{"formula": "trigonal Pb(IO3)2", "sg": "P-3", "xc": "r2SCAN+rVV10", "magnetic moment [μB per formula unit]": 0.00}
{"formula": "C15 ZrZn2", "sg": "Fd-3m", "xc": "DFT (r2SCAN)", "magnetic moment [μB per formula unit]": 1.10}